Computed values

CoRuO4 [Cmmm] by DFT (r2SCAN) -> unit cell volume (12 atoms) 113.6 Å³
Nb8Re [I4/mmm] by vdW-DF3-opt2 -> unit cell volume (Z = 2) 311.9 Å³, volume per atom 17.33 Å³
AuAgF6 [R-3] by DFT-PBEsol (remark: doubtful: two programs disagree under PBEsol) -> unit cell volume (hexagonal axes, 24 atoms) 404.2 Å³
TaW2Ti [C2/m] by DFT-PBEsol -> unit cell volume (Z = 2) 128.7 Å³
spinel ZnCr2O4 by rigid-ion Morse (force field) (remark: not the ground state) -> unit cell volume 584.7 Å³, number of formula units Z 8
YScZrO5 [P-1] by DFT (r2SCAN) -> unit cell volume (32 atoms) 404.5 Å³, volume per atom 12.64 Å³
SrTi3N [P4/mmm] by DFT (r2SCAN) -> unit cell volume (5 atoms) 88.25 Å³
PbF4 [I4_1/amd] by DFT (r2SCAN) -> unit cell volume (20 atoms) 264.6 Å³
Sr2AlNbO6 [P4/mmm] by MACE-MPA-0 (machine-learned potential) -> unit cell volume (Z = 1) 125.2 Å³
Hg3Mn3Se4Te2 [P3m1] by DFT (r2SCAN) (remark: not the ground state) -> unit cell volume 355.5 Å³, number of formula units Z 1
La2SiO2N2 [Pnma] by DFT (r2SCAN) -> unit cell volume (Z = 4) 400.1 Å³
HfPdSi [Pnma] by DFT-PBE -> unit cell volume (Z = 4) 195.1 Å³
Ta4GaGeC2 [P-6m2] by DFT (r2SCAN) -> unit cell volume (Z = 1) 113.7 Å³
WMo [Ama2] by DFT-PBE -> unit cell volume 258.0 Å³, number of atoms in the cell 16
NbCu2Al [P4/mmm] by BEEF-vdW -> unit cell volume (4 atoms) 57.20 Å³, volume per atom 14.30 Å³
TiMo [R-3m] by AM05 -> unit cell volume (hexagonal axes, 6 atoms) 93.97 Å³
SrSnN2 [P4/nmm] by DFT-PBE -> unit cell volume (8 atoms) 137.0 Å³
Pb2ZrTiO6 [P4mm] by DFT-PBE -> unit cell volume 143.1 Å³, number of atoms in the cell 10, volume per atom 14.31 Å³
SnZrS2Se2 [P3m1] by optB88-vdW -> unit cell volume 151.2 Å³, number of formula units Z 1
Ge3SeTe2 [Immm] by PET-OMAD-S (machine-learned potential) -> unit cell volume (12 atoms) 291.8 Å³, volume per atom 24.31 Å³
B2PAs [Pm] by GFN1-xTB (tight binding) -> unit cell volume (12 atoms) 150.1 Å³, volume per atom 12.51 Å³
Sb5O7I [P21/c] by r2SCAN+rVV10 -> unit cell volume 987.5 Å³, number of atoms in the cell 52, volume per atom 18.99 Å³
Rb2Cd(CO3)2 [R-3m] by DFT (r2SCAN) -> unit cell volume (hexagonal axes, Z = 3) 471.6 Å³, volume per atom 14.29 Å³
W2MoO6 [P-31m] by HSE03 -> unit cell volume 95.74 Å³, number of formula units Z 1
Ni9CuAg2 [C2/m] by EAM (force field) -> unit cell volume 293.8 Å³, number of formula units Z 2
LaMn2Si2 [I4/mmm] by LAK (remark: doubtful) -> unit cell volume (Z = 2) 196.4 Å³, volume per atom 19.64 Å³
SnGe [R-3m] by DFT-PBEsol -> unit cell volume (hexagonal axes) 345.9 Å³, number of formula units Z 6
W2Au [I4/mmm] by PET-OMat-S (machine-learned potential) -> unit cell volume 99.21 Å³, number of formula units Z 2
Ca2Mg3La [P4/mmm] by r2SCAN+SOC -> unit cell volume (Z = 1) 189.0 Å³
TiTaNi2Al4 [Pmm2] by DFT-PBEsol -> unit cell volume (8 atoms) 114.0 Å³, volume per atom 14.25 Å³
β-PdBi2 by DFT-PBE -> unit cell volume 152.9 Å³, number of formula units Z 2
LiAlSnPbO6 [R3] by MACE-MPA-0 (machine-learned potential) -> unit cell volume (hexagonal axes, Z = 3) 349.9 Å³